First-principles data

At the AM05 level, rhombohedral ordered Mg0.4Cd0.4Hg0.2Te in R3m, #160 shows a unit cell volume (hexagonal axes, 30 atoms) of 1041 Å³.